DFT results

DFT-r2SCAN run on HfTi2Fe3Ir2RhGa3 (Cm, No. 8) finished: mixing energy relative to HfTi2Fe3Rh3Ga3 and HfTi2Fe3Ir3Ga3 in the Imm2 structure = 1.066 meV atom⁻¹